We ran r2SCAN on CoIr (space group P-6m2) and found that its net moment is 2.6 μB/formula unit.
We ran r²SCAN+rVV10 on orthorhombic GeS (space group Pnma) and found that its net moment is 0.00 μB/formula unit.
We ran r²SCAN+U on SrCr2O4 (space group Pnma) and found that its net moment is 0.00 μB/formula unit.
We ran r2SCAN on ZnBe2S3 (space group Fdd2) and found that its net moment is 0.00 μB/formula unit.
When β-CuN3 is calculated with r²SCAN+rVV10, the net moment is 0.00 μB/formula unit.
We ran rMS-RPBEl on FePdNi (space group Amm2) (remark: another spin order may be lower) and found that its net moment is 4.04 μB/formula unit.
When ScNi3Ge2 (space group C2/m) is calculated with r2SCAN (remark: the magnetic order is undecided), the net moment is 0.27 μB/formula unit.
When ScMnRh2 (space group P4/mmm) is calculated with HSE12s, the net moment is 4.83 μB/formula unit.